DFT results

| compound | symmetry | method | remark | E_form [eV per atom] |
|---|---|---|---|---|
| CaCuZnMnSe4 | Cm | r2SCAN | - | -1.1 |
| orthorhombic Ir8Ag5Rh | Amm2 | r2SCAN+SOC | doubtful: it includes the strain energy of another functional's geometry | 0.2 |